Computed values

| Crystal | Space group | Case | Functional | Remark | Result |
|---|---|---|---|---|---|
| μ-Nb6Co7 | R-3m | at 600 K | DFT-r2SCAN | - | median phonon MFP for thermal transport 16 nm; median group velocity vg of the heat carriers 2.5 km s⁻¹; median relaxation time of heat-carrying phonons 5.5 ps |
| Ta₂Cr₂CoNi intermetallic | #38 | - | DFT-r2SCAN | - | 3d orbital population per Ni atom (occupied states) 8.7; occupied Ni 3d band centre relative to EF -2.53 eV |
| calcium lanthanum nickel oxide CaLaNiO₄ | #107 | - | r²SCAN+U | - | average atomic basin volume of calcium from Bader analysis 11.8 Å³; average atomic basin volume of lanthanum from Bader analysis 17.5 Å³; average atomic basin volume of nickel from Bader analysis 7.1 Å³; average atomic basin volume of oxygen from Bader analysis 12.6 Å³ |
| indium selenide InSe₂ | #12 | - | DFT-HSE06 | - | calculated lowest direct bandgap 1.20 eV |
| potassium lithium cadmium selenide KLiCdSe₂ | #156 | - | r²SCAN+rVV10 shifted to the HSE06 gap | - | RI (long-wavelength limit) 2.19; high-frequency dielectric constant 4.78; refractive index at 589 nm 2.39; Δn (long-wavelength limit) 0.016; optical birefringence at 589 nm 0.072; direct absorption onset at α = 1 μm⁻¹ 2.16 eV |
| half-Heusler YPdSb | F-43m | - | RPA@r²SCAN | - | E_form -1.26 eV/atom |
| TaCo4Ga3 | I4/mmm | (100) surface, 10.2 Å film | DFT-HSE06 | doubtful | vacuum work function 4.51 eV |
| ordered In₀.₅Ga₀.₂₅Al₀.₂₅Te | #5 | - | HSE06+SOC | - | S_undoped(600 K) -295 μV/K; S_undoped(900 K) -210 μV/K |
| ordered Mg₀.₅Cd₀.₂₅Zn₀.₂₅Se | #121 | hydrogen at an interstitial site (Hᵢ) | DFT-HSE06 | - | transition level ε(+1/-1) measured from the VBM 1.88 eV; transition level ε(+1/-1) measured down from the CBM 0.84 eV |
| AlB2NSb2 | Cm | - | DFT-HSE06 | - | calculated band gap 0.00 eV |
| Sc₃Li₃GeSe₈ | #166 | - | DFT-HSE06 | - | calculated lowest direct bandgap 0.06 eV; calculated SOC-corrected band gap 0.00 eV |
| CdSb₂S₄ | #12 | - | vdW-DF-C09 | - | mean atomic volume 23.4 Å³/atom |
| vanadium(V) oxide arsenate (VAsO₅) | #129 | - | r²SCAN+D3(BJ) | - | hole eff. mass (directional harmonic avg.) 1.759 mₑ |
| ε-magnesium phosphate hydroxide | - | temp. 300 K | DFT-r2SCAN | - | wavenumber below which vibrational modes carry 90% of the heat current 240 cm-1 |
| Y₈RuZn₂ intermetallic | #12 | - | DFT-r2SCAN | - | elastic constant C46 4.7 GPa |
| ScAuIn intermetallic | #190 | - | DFT-r2SCAN | - | interband imaginary permittivity ε″ at 0.5 eV 25; interband imaginary permittivity ε″ at 0.75 eV 21; interband imaginary permittivity ε″ at 1 eV 34; interband imaginary permittivity ε″ at 1.25 eV 44; interband imaginary permittivity ε″ at 1.5 eV 37; interband imaginary permittivity ε″ at 2 eV 25 |
| BOS | P1 | holes | r²SCAN+SOC | The undoped crystal's own electrons and holes change the coefficient by 10 μV/K or more up to 10¹⁸ per cm³ at 900 K, and the second set's often at heavier doping and lower temperature too. Those values hang on the gap, and on giving electrons and holes the same relaxation time. r2SCAN usually makes a gap too narrow. HSE06 gives these bands a gap of 2.17 eV | S at carrier concentration 1e+18 cm⁻³ and T = 600 K 586 μV/K; S at carrier concentration 1e+19 cm⁻³ and T = 600 K 389 μV/K; S at carrier concentration 1e+20 cm⁻³ and T = 600 K 201 μV/K; S at carrier concentration 1e+21 cm⁻³ and T = 600 K 71 μV/K |
| Ba4PtAu2 | C2/m | - | DFT-r2SCAN | - | visible light transmittance of a 10 nm film 64 %; width of the photon-energy range with hyperbolic dispersion 0.00 eV; average interband contribution to Im(ε) in the 800–2500 nm range 23 |
| Ag2SnTe3 | Fdd2 | - | r²SCAN+rVV10 | - | bulk modulus divided by modulus of rigidity 3.53; longitudinal elastic wave velocity (vl) 3.10 km s⁻¹; shear wave velocity 1.41 km s⁻¹; vm 1.58 km s⁻¹; Debye characteristic temperature 147 K; κL,min 0.32 W/(m K) |
| silver copper titanium sulfide Ag₂Cu₂TiS₄ | #121 | electrons | HSE06+SOC | - | S at carrier concentration 1e+18 cm⁻³ and T = 900 K -788 μV/K; S at carrier concentration 1e+19 cm⁻³ and T = 900 K -590 μV/K; S at carrier concentration 1e+20 cm⁻³ and T = 900 K -393 μV/K; S at carrier concentration 1e+21 cm⁻³ and T = 900 K -206 μV/K |
| Al₂TeS₂ | #109 | - | r²SCAN+rVV10 and r²SCAN | signs depend on the cell's orientation | piezoelectric modulus d15 -4.1 pC/N; piezoelectric modulus d31 -2.4 pC/N; piezoelectric modulus d33 3.4 pC/N |
| La₆IrSn₂ intermetallic | #189 | 119Sn Mössbauer spectrum | DFT-r2SCAN | - | tin isomer shift referenced to SnO₂ or CaSnO₃ 1.88 mm/s |
| C₁₇H₁₃ClFNO₃ | #2 | - | DFT-HSE06 | - | calculated band gap 2.89 eV |
| sodium thallium cadmium selenide NaTlCdSe₂ | #12 | - | DFT-PBEsol | - | minimum optical phonon frequency ω_min at the Γ point (imaginary modes negative) 27.88 cm-1 |